Calculated properties

Q: What does r²SCAN give for Cs6Ag2O [P63mc]?
A: The number of 5p electrons per cesium atom in filled states is 5.9, the centroid of the occupied Cs 5p PDOS (EF = 0) is -10.92 eV, the number of 4d electrons per silver atom in filled states is 10, the centroid of the occupied Ag 4d PDOS (EF = 0) is -4.56 eV, the number of 2p electrons per oxygen atom in filled states is 5.4 and the centroid of the occupied O 2p PDOS (EF = 0) is -2.45 eV.

Task: estimate the r2SCAN+rVV10 result for NaSc3S4 [R-3m].
Answer: lowest principal plasma energy 0.38 eV, ratio of the second-largest to the largest principal plasma energy 1, solar absorptivity of a planar surface 52 %, visible light transmittance of a film 10 nm thick 88 %, −Re(ε)/Im(ε) at a wavelength of 633 nm 0.00 and reflectance at 633 nm 18 %

Task: estimate the r²SCAN result for V2MoRe(211) surface [Fm-3m].
Answer: work function Φ 4.1 eV

Task: estimate the r²SCAN result for Ba2Au4Ga3Sn [P-4m2].
Answer: hyperbolic bandwidth 0.00 eV and average interband ε₂ between 800 and 2500 nm 36

Task: estimate the PET-OMat-S (machine-learned potential) result for Zr2Ti2Au [Cmmm].
Answer: shear modulus (VRH average) 38.57 GPa, E_Hill 102.8 GPa, Hill-averaged Poisson ratio 0.333, longitudinal sound speed in the polycrystalline material 4.376 km/s, S-wave velocity of the polycrystalline material 2.191 km/s and ΘD (elastic) 271.2 K

Q: What does r2SCAN+rVV10 give for K4CaBr6(11-20) surface [R-3c]?
A: The surface energy is 0.2 J/m².

Measurements on C (Fd-3m) find a hole mass of 0.75 m_e (diamond, 298 K).
Q: What does r²SCAN give for C [Fd-3m]?
A: The me* (DOS) is 1.6 m₀, the NC (300 K) is 5.2e+19 cm^-3, the gap to the next-higher conduction band is 1.86 eV, the hole eff. mass is 0.42 m₀, the mh* (DOS) is 1.3 m₀ and the NV (300 K) is 3.5e+19 cm^-3.

Q: What does r2SCAN+rVV10 with HSE06 band edges give for substitutional fluorine on the oxygen site (F_O) in C9H5CrNO4 [P21/c] (at (0.45, 0.62, 0.05) on a 4e lattice site) (remark: further charges may be stable)?
A: The zero-phonon line for hole capture in charge state -1 is 1.90 eV, the relaxation energy E_rel (hole capture, initial charge -1) is 0.46 eV, the ⟨ħω⟩ (h⁺ capture, initial q = -1) is 129 meV, the free-to-bound emission peak (radiative hole capture, initial q = -1) is 1.44 eV and the spectral width of the emission at T = 300 K (h⁺ capture, initial q = -1) is 0.57 eV.